Simulation summary

When NpTlLi2O6 in R3 is calculated with r²SCAN shifted to the HSE06 gap+SOC, the refractive index for 589 nm light polarised normal to the c axis is 2.48 and the refractive index for 589 nm light polarised parallel to the c-axis is 2.45.
We ran r²SCAN+U shifted to the HSE06 gap on In2Co2O7 in I41/amd and found that its refractive index for 589 nm light polarised normal to the c axis is 3.19 and its refractive index for 589 nm light polarised parallel to the c-axis is 3.39.